Compound & Space group & System & Functional & Result \\
\hline
CoNi$_{3}$Si$_{8}$ & No. 221 & ε = -2.25% along [110], all other strain components zero & GFN1-xTB (tight binding) & E$_{strain}$ 3.399 meV/atom; uniaxial stress (+ tensile, − compressive) -3.671 GPa \\
Cu$_{2}$ZnGeTe$_{4}$ & No. 40 & -0.75% uniaxial deformation along [010] & SG4 & E$_{strain}$ 0.336 meV/atom; uniaxial stress (+ tensile, − compressive) -0.505 GPa \\
columbite TiO$_{2}$ & - & ε = +2.4% along [010], all other strain components zero & DFT-PBEsol & E$_{strain}$ 5.348 meV/atom; uniaxial stress (+ tensile, − compressive) 6.804 GPa \\
ScGaN2 & R-3m & -1% uniaxial strain along [0001] & DFT-PBEsol & E$_{strain}$ 1.316 meV/atom; uniaxial stress (+ tensile, − compressive) -3.886 GPa \\
Tl2Te & P-3m1 & +4.5% biaxial strain in the (0001) plane & MACE-MPA-0 (machine-learned potential) & E$_{strain}$ 8.599 meV/atom; average in-plane stress (tensile positive) 0.822 GPa \\
GaAl6BN8 & P-4m2 & -1% biaxial strain in the (001) plane & PET-OMat-S (machine-learned potential) & E$_{strain}$ 2.147 meV/atom; average in-plane stress (tensile positive) -3.471 GPa \\
zinc-blende SiGe & F-43m & +1.5% shear strain between [001] and [110] & vdW-DF3-opt2 & E$_{strain}$ 1.038 meV/atom; shear stress 1.031 GPa \\
HgMgSe$_{2}$ & No. 26 & (001)-plane biaxial strain: +2.4% & vdW-DF3-opt1 & E$_{strain}$ 7.309 meV/atom; average in-plane stress (tensile positive) 1.759 GPa \\
HP-Bi2O3 & P31c & -0.8% biaxial strain in the (0001) plane & DFT-r2SCAN & E$_{strain}$ 0.770 meV/atom; average in-plane stress (tensile positive) -0.982 GPa \\
Sc$_{5}$InN$_{6}$ & No. 123 & (001)-plane biaxial strain: -1% & DFT-r2SCAN & E$_{strain}$ 3.500 meV/atom; average in-plane stress (tensile positive) -4.594 GPa \\
double perovskite Sr$_{2}$AlTaO$_{6}$ & - & (110)-plane biaxial strain: +0.5% & PET-OMAD-S (machine-learned potential) & E$_{strain}$ 0.653 meV/atom; average in-plane stress (tensile positive) 1.769 GPa \\
VReFe$_{4}$ & No. 216 & (001)-plane biaxial strain: -2% & DFT-PBEsol & E$_{strain}$ 14.04 meV/atom; average in-plane stress (tensile positive) -10.15 GPa \\
GaAl$_{2}$P$_{2}$As & No. 119 & (001)-plane biaxial strain: +4.5% & GFN1-xTB (tight binding) & E$_{strain}$ 23.02 meV/atom; average in-plane stress (tensile positive) 3.531 GPa \\
InAl$_{3}$P$_{2}$Sb$_{2}$ & No. 160 & (0001)-plane biaxial strain: +1% & PET-OMat-S (machine-learned potential) & E$_{strain}$ 2.045 meV/atom; average in-plane stress (tensile positive) 1.196 GPa \\
LaTaN2O & Fmmm & +1.5% biaxial strain in the (001) plane & PET-MAD-S 1.6+D3(BJ) (machine-learned potential) & E$_{strain}$ 6.780 meV/atom; average in-plane stress (tensile positive) 5.418 GPa \\
CsSrBiBr$_{6}$ & No. 149 & +1.6% biaxial strain in (11$\bar{2}$0), no Poisson relaxation & DFT-PBEsol & E$_{strain}$ 1.355 meV/atom; average in-plane stress (tensile positive) 0.299 GPa \\